tetragonal Sn2CdHgLi4S8 (space group P-42m) | r2SCAN+rVV10 | total spin moment: 0.00 μB per formula unit
RbBiCuBr6 (space group P1) | r2SCAN+rVV10 | total spin moment: 0.00 μB per formula unit